Calculated properties

compound; space group; case; method; E_ads of OH (RPBE) [eV]
Zr2Al3(100) surface; Fdd2; slab: large; RPBE; -1.366
Hf2CoCuSn2(001) surface; P-4m2; -; RPBE; -1.47